Task: estimate the HSE06+D3 result for L12 YPd3 (Pm-3m).
Answer: unit cell volume (4 atoms) 64.92 Å³ and volume per atom 16.23 Å³

Q: What does r²SCAN give for ordered Mg0.25Hg0.25Zn0.5Te0.25Se0.75 (P1)?
A: The unit cell volume is 213.0 Å³ and the number of atoms in the cell is 8.

Q: What does r²SCAN give for the nickel palladium platinum silicide Ni2PdPtSi2 (P4mm)?
A: The unit cell volume (6 atoms) is 75.54 Å³.

Task: estimate the r²SCAN result for Rb2Ag2ZrSe4 (C222).
Answer: unit cell volume 548.1 Å³, number of formula units Z 2 and volume per atom 30.45 Å³